Calculated properties

| formula | symmetry | theory | remark | result |
|---|---|---|---|---|
| SnGe2Pb2 | Cm, no. 8 | optPBE-vdW | - | unit-cell volume 680.8 Å³; number of atoms in the cell 20 |
| Bi2SbS4 | Imma | r²SCAN | - | unit-cell volume 744.5 Å³; number of atoms in the cell 28 |
| Ta4Cu3AgAl4 | P2/m | EAM (force field) | doubtful: it relaxed to a cell whose proportions differ from the given one's by over 8% | unit-cell volume (Z = 1) 189.7 Å³ |
| lanthanum tritelluride (LaTe3) | Cmcm, no. 63 | vdW-DF-cx | - | unit-cell volume 502.1 Å³; number of atoms in the cell 16 |
| CaTlSeBr | R3m, no. 160 | rVV10 | - | unit-cell volume (hexagonal axes) 377.7 Å³; number of atoms in the cell 12 |
| Y4AgZn | P4/mmm, no. 123 | r²SCAN | - | unit-cell volume (Z = 1) 162.3 Å³ |
| C4H4GaI3N2 | P-1, no. 2 | rVV10 | - | unit-cell volume (28 atoms) 535.9 Å³; volume per atom 19.14 Å³ |
| FrCdP | P4/nmm, no. 129 | PET-MAD-S 1.6 (machine-learned potential) | - | unit-cell volume (Z = 2) 190.2 Å³ |
| CoPd | Pnma, no. 62 | PET-OMat-S (machine-learned potential) | - | unit-cell volume (Z = 4) 106.4 Å³ |
| Rb4Pd2PoSe2S | Pmm2, no. 25 | vdW-DF3-opt2 | - | unit-cell volume (Z = 1) 300.0 Å³ |
| La4SnSe2S | I4/mmm, no. 139 | GGA-PBEsol | - | unit-cell volume 453.1 Å³; number of formula units Z 2 |
| Ta4Mo2C3 | P3m1 | r²SCAN | - | unit-cell volume (9 atoms) 120.1 Å³ |